Calculated properties

compound & space group & method & energy of Mn²⁺'s emission from r2SCAN+U [eV] \\
\hline
CdSeO$_4$ (cadmium selenate) & Cmcm & r2SCAN+U, scaled to measurement & 2.45 \\
Li2MgSiO4 & P21/c & r2SCAN+U, scaled to measurement & 2.36 \\
ZnSr$_2$F$_6$ & Ccce & r2SCAN+U, scaled to measurement & 2.21 \\